Computed values

compound, symmetry, theory, result
Pt2O3 (diplatinum trioxide), P2/m, r²SCAN, cell volume V (80 atoms) 927.2 Å³
LaMoO4F (lanthanum fluoride molybdate), C2/m, r²SCAN, cell volume V 520.8 Å³; number of atoms in the cell 28; volume per atom 18.60 Å³
Zn3S2Te, I-4m2, PET-OMat-S (machine-learned potential), cell volume V (12 atoms) 277.5 Å³
Na5LiSe6, P-62m, PET-MAD-S 1.6 (machine-learned potential), cell volume V 300.5 Å³; number of atoms in the cell 12
bixbyite-type dithulium trisulfide, -, HSE06+D3, cell volume V (Z = 16) 1878 Å³
GeTi2C2Sn, I-4m2, PET-OMat-S (machine-learned potential), cell volume V 208.5 Å³; number of formula units Z 2
LiBe2BO3F2, R32, r²SCAN+D3(BJ), "cell volume V (hexagonal axes, Z = 3) 238.0 Å³"
Ti3InO6, R3, PBEsol, cell volume V (hexagonal axes) 329.5 Å³; number of formula units Z 3
Li2AgAuAs4, P1, vdW-DF2, cell volume V (8 atoms) 186.1 Å³; volume per atom 23.27 Å³
CaBe5P4, P63mc, r²SCAN, cell volume V (20 atoms) 293.8 Å³; volume per atom 14.69 Å³
CdCl2-type nickelous iodide, -, OFR2, cell volume V (hexagonal axes) 262.5 Å³; number of atoms in the cell 9
Y3Ge, P42/n, r²SCAN, cell volume V (Z = 8) 887.7 Å³